First-principles data

SnCuDy3Se7 (P6_3) | self-consistent phonons (a learned potential corrected by r2SCAN, on DFT's structure as the potential relaxed it when warm) | vibrational free energy at room temperature from SCPH with an r2SCAN-corrected potential: -45.6 meV per atom | mean atomic volume at room temperature by SCPH with an r²SCAN-corrected machine-learned force field: 24.53 A^3/atom | vibrational anharmonicity σ at room temperature calculated by SCPH with an r2SCAN-corrected machine-learning force field: 0.25 | lattice anharmonicity σ at room temperature (SCPH with an r²SCAN-corrected force field, zero-point effects omitted): 0.24